At the r2SCAN+U level, a (100)-oriented U₃O₈ surface (space group Cmmm) (on: cation) shows an E_ads(CO) on a metal or metalloid ion of -0.39 eV, an E_ads(H₂O) on a metal or metalloid ion of -0.68 eV and an E_ads(CO) − E_ads(H₂O) on a metal or metalloid ion of 0.30 eV.

According to r2SCAN+U, InNiLa₂O₆ (space group P2₁/c) has a band-gap shift per unit pressure of -12.9 meV/GPa, a calculated slope of Eg versus the natural logarithm of volume of 1.86 eV, a calculated dE_g^dir/d ln V of 0.61 eV, a fractional change in magnetic moment per fractional change in volume of 1.50 and a bulk modulus B of 144 GPa.